Ba2PdGeSi2 (Pmm2) by r²SCAN+rVV10 => cell volume V 155.5 Å³, number of formula units Z 1, volume per atom 25.91 Å³
TlNiP3O9 (R3) by r²SCAN+U => cell volume (hexagonal axes) 641.8 Å³, number of formula units Z 3
MgScCu4 (F-43m) by r²SCAN+D3(BJ)-ATM+SOC => volume of the unit cell (24 atoms) 338.5 Å³
Ba4FeNbO8 (P21/c) by r²SCAN+U => volume of the unit cell (56 atoms) 944.7 Å³, volume per atom 16.87 Å³
K3Nb6O16 (C2/m) by DFT (r2SCAN) => unit cell volume 748.0 Å³, number of atoms in the cell 50
Cr4FeAl6 (Immm) by DFT (PBEsol) (remark: not the ground state) => volume of the conventional unit cell 305.2 Å³, number of formula units Z 2
ScOs3B4 (Cmcm) by DFT (r2SCAN) => cell volume 341.4 Å³, number of atoms in the cell 32, volume per atom 10.67 Å³
BaMg2Se2S (Imm2) by rMS-RPBEl => volume of the conventional unit cell 313.0 Å³, number of atoms in the cell 12, volume per atom 26.08 Å³
Ni4N (R-3m) by DFT (PBE) => unit-cell volume (hexagonal axes) 152.2 Å³, number of formula units Z 3
Li2In5Ag (I4/mmm) by DFT (r2SCAN) => unit cell volume 341.9 Å³, number of atoms in the cell 16
BiFeSe3 (R3m) by DFT (PBEsol) => cell volume (hexagonal axes, 15 atoms) 349.4 Å³
PdIn (Pm-3m) by DFT (PBE) => cell volume 36.22 Å³, number of atoms in the cell 2, volume per atom 18.11 Å³
CsHg2InI4 (P1) by r²SCAN+rVV10 => unit-cell volume (8 atoms) 342.8 Å³
SrAl6 (P4/mmm) by DFT (PBEsol) => volume of the conventional unit cell 151.5 Å³, number of formula units Z 1, volume per atom 21.64 Å³
ordered PbS0.2Te0.8 (I4/mmm) by DFT (PBE) => volume of the unit cell 677.8 Å³, number of atoms in the cell 20
In2Sb2S3Te3 (P2/m) by r²SCAN+D3(BJ) => volume of the conventional unit cell 274.1 Å³, number of formula units Z 1, volume per atom 27.41 Å³
LuRh3B2 (P6/mmm) by DFT (PBEsol) => unit cell volume 76.03 Å³, number of formula units Z 1
Sm7V6Al7 (P-3m1) by DFT (PBE) => volume of the conventional unit cell 426.2 Å³, number of atoms in the cell 20, volume per atom 21.31 Å³
Ta4Nb7 (P-1) by DFT (PBEsol) => unit-cell volume (11 atoms) 193.1 Å³
Fr3Rb2AtO6 (C2/m) by DFT (r2SCAN) => cell volume V 554.9 Å³, number of atoms in the cell 24
Hf2Ti2BiSb (I4mm) by PET-OMAD-S (machine-learned potential) => unit-cell volume (12 atoms) 242.0 Å³
WMo2ReS8 (Imm2) by GFN1-xTB (tight binding) (remark: doubtful: it relaxed to a cell whose proportions differ from the given one's by over 8%) => conventional cell volume 419.0 Å³, number of formula units Z 2
arcanite (K2SO4) by vdW-DF3-opt2 => unit-cell volume 423.4 Å³, number of formula units Z 4
cubic RbTaO3 by hybrid DFT (HSE06) => unit cell volume (Z = 1) 65.25 Å³, volume per atom 13.05 Å³